DFT results

Within AM05, Sc2CO in P-6m2 is found to have a unit cell volume (Z = 1) of 55.15 Å³. SrLaZn3In in P3m1 was studied in PBEsol, where its unit cell volume equals 147.9 Å³ and its number of formula units Z equals 1. Within r2SCAN+rVV10, Ba2NiIrBr in P-6m2 is found to have a unit cell volume (5 atoms) of 141.5 Å³. Within PBEsol, Zr3IrCo2 in P-3m1 is found to have a unit cell volume (12 atoms) of 195.3 Å³ and a volume per atom of 16.27 Å³.